Computed values

| compound | symmetry | functional | result |
|---|---|---|---|
| Cs$_{3}$Rb$_{2}$NaCl$_{6}$ | No. 12 | r²SCAN+rVV10 | mean Bader basin volume (Cs) 39.0 Å³; mean Bader basin volume (Rb) 28.4 Å³; mean Bader basin volume (Na) 10.6 Å³; mean Bader basin volume (Cl) 39.1 Å³ |
| AcInTeO6 | P-31c | r²SCAN | mean Bader basin volume (In) 11.8 Å³; mean Bader basin volume (Ac) 23.0 Å³; mean Bader basin volume (Te) 8.5 Å³; mean Bader basin volume (O) 15.4 Å³ |
| BaCu$_{3}$Ga$_{2}$ | No. 12 | r²SCAN | mean Bader basin volume (Ba) 30.2 Å³; mean Bader basin volume (Cu) 16.1 Å³; mean Bader basin volume (Ga) 20.9 Å³ |
| Hf$_{3}$Zr$_{4}$ | No. 176 | r²SCAN | mean Bader basin volume (Hf) 24.5 Å³; mean Bader basin volume (Zr) 21.9 Å³ |